Calculated properties

At the LDA level, pyrite-type MgSe₂ (remark: doubtful: it includes the strain energy of another functional's geometry) shows an energy relative to the Pnnm structure of -48.59 meV/atom.